When chiolite Na5Al3F14 is calculated with r²SCAN + SOC, the spin splitting of the valence band is 0.00 meV, the linear-in-k valence-band spin-splitting parameter is 0.00 eV Å, the spin-orbit-induced spin splitting in the conduction band is 0.00 meV and the conduction-band spin-splitting coefficient α is 0.00 eV Å.
We ran r²SCAN + SOC on Pb2SiS4 (P21/c) and found that its spin splitting of the valence band is 0.00 meV, its linear-in-k valence-band spin-splitting parameter is 0.00 eV Å, its spin-orbit-induced spin splitting in the conduction band is 0.00 meV and its conduction-band spin-splitting coefficient α is 0.00 eV Å.
We ran r²SCAN + SOC on C14H11NO2S (P-1) and found that its spin splitting of the valence band is 0.00 meV, its linear-in-k valence-band spin-splitting parameter is 0.00 eV Å, its spin-orbit-induced spin splitting in the conduction band is 0.00 meV and its conduction-band spin-splitting coefficient α is 0.00 eV Å.
We ran r²SCAN + SOC on Rb2SnTe3 (P-1) and found that its spin splitting of the valence band is 0.00 meV, its linear-in-k valence-band spin-splitting parameter is 0.00 eV Å, its spin-orbit-induced spin splitting in the conduction band is 0.00 meV and its conduction-band spin-splitting coefficient α is 0.00 eV Å.